| Formula | Symmetry | Method | Interband part of Im ε(ω) at a photon energy of 3 eV | Interband part of Im ε(ω) at a photon energy of 5 eV |
|---|---|---|---|---|
| NbCuGe | Pnma | r2SCAN | 16 | 11 |